We ran r²SCAN on Cu2Sb in P4/nmm and found that its average interband ε₂ between 800 and 2500 nm is 24.
We ran r²SCAN on Zn4AuPd3 in P4/mmm, no. 123 and found that its average interband ε₂ between 800 and 2500 nm is 27.
When Pd2Ag3Au2 in C2/m is calculated with r²SCAN, the average interband ε₂ between 800 and 2500 nm is 23.
When RuLa4Cl5 in C2/m, no. 12 is calculated with r2SCAN+rVV10, the average interband ε₂ between 800 and 2500 nm is 4.3.
When NiAsP in P21/c, no. 14 is calculated with r²SCAN, the average interband ε₂ between 800 and 2500 nm is 18.
We ran r²SCAN on PtPd2Rh in P63/mmc, no. 194 and found that its average interband ε₂ between 800 and 2500 nm is 82.
When BiInTi4 in Cmmm, no. 65 is calculated with r²SCAN, the average interband ε₂ between 800 and 2500 nm is 36.
We ran r²SCAN on AlTaGe in F222, no. 22 and found that its average interband ε₂ between 800 and 2500 nm is 19.
When AlGa4Zn3La2 in P-4m2, no. 115 is calculated with r²SCAN, the average interband ε₂ between 800 and 2500 nm is 36.
We ran r2SCAN+rVV10 on BiSnBa2Sb in Pmmn, no. 59 and found that its average interband ε₂ between 800 and 2500 nm is 18.
We ran r²SCAN on Y4PtTeS2 in P2/m and found that its average interband ε₂ between 800 and 2500 nm is 20.
We ran r²SCAN on Y3Ni2IrIn3 in P-62m and found that its average interband ε₂ between 800 and 2500 nm is 34.
We ran r²SCAN on Hf6Ge2B in P-62m, no. 189 and found that its average interband ε₂ between 800 and 2500 nm is 23.
We ran r²SCAN on Cr2YSi2C in P4/mmm, no. 123 and found that its average interband ε₂ between 800 and 2500 nm is 37.
We ran r²SCAN on Ti5Si2Sb in I4/mcm and found that its average interband ε₂ between 800 and 2500 nm is 31.